Simulation summary

r²SCAN+D4 gives Ge$_3$Te$_4$ (R$\bar{3}$m) a Γ$_{4ph}$/Γ$_{total}$ of heat-carrying phonons at room temperature (r2SCAN, BTE) of 9.9 % and a phonon mean-free-path at a normalised accumulated thermal conductivity of 0.5 at room temperature (Peierls–Boltzmann equation, r²SCAN) of 9.7 nm.

r2SCAN predicts that AgIn3As2Se2 (P-4m2) (temperature: 300) has a Γ$_{4ph}$/Γ$_{total}$ of heat-carrying phonons at room temperature (r2SCAN, BTE) of 31.2 % and a phonon mean-free-path at a normalised accumulated thermal conductivity of 0.5 at room temperature (Peierls–Boltzmann equation, r²SCAN) of 18.2 nm.